Simulation summary

r2SCAN+rVV10 predicts that Ba2CaPbTi4O12 [Fmm2] (remark: doubtful: the cell and its end members may not have kept one structure) has an excess enthalpy over a mechanical mixture of Pmm2 BaPbTi2O6 and Pmm2 BaCaTi2O6 of 1.227 meV atom⁻¹.